{"formula": "HgMoTe2", "sg": "R3m, no. 160", "xc": "r2SCAN", "volume of the unit cell (hexagonal axes) [Å³]": 350.0, "number of atoms in the cell": 12, "volume per atom [Å³]": 29.17}
{"formula": "CsGaTe2", "sg": "C2/c, no. 15", "xc": "r²SCAN+rVV10", "conventional cell volume [Å³]": 634.4, "number of formula units Z": 4}
{"formula": "Zr3Ru2Ir", "sg": "P4/mmm, no. 123", "xc": "r2SCAN", "cell volume [Å³]": 104.9, "number of formula units Z": 1}
{"formula": "Ba4SSe3", "sg": "Cmmm, no. 65", "xc": "HSE06", "unit cell volume [Å³]": 568.2, "number of formula units Z": 2, "volume per atom [Å³]": 35.51}
{"formula": "VGe2Sb", "sg": "R3m, no. 160", "xc": "MACE-MPA-0 (machine-learned potential)", "unit-cell volume (hexagonal axes) [Å³]": 237.1, "number of atoms in the cell": 12}
{"formula": "Cs2Cr4O7", "sg": "Cm, no. 8", "xc": "PBE+U", "unit cell volume [Å³]": 365.0, "number of atoms in the cell": 26, "volume per atom [Å³]": 14.04}
{"formula": "Cd2Be3O5", "sg": "I-4m2, no. 119", "xc": "r2SCAN", "volume of the unit cell (20 atoms) [Å³]": 198.9, "volume per atom [Å³]": 9.944}
{"formula": "Li4Fe3O8", "sg": "P4332, no. 212", "xc": "r²SCAN+U", "unit cell volume (60 atoms) [Å³]": 556.8, "volume per atom [Å³]": 9.280}